r²SCAN run on Y₈Rh₅C₁₂(2 0 1) slab [C2/m] finished: Ead (intact H₂, r2SCAN) = -0.25 eV